r²SCAN run on Y2MnNi3Ge4 [P-4m2] finished: formation energy from the elements = -0.68 eV/atom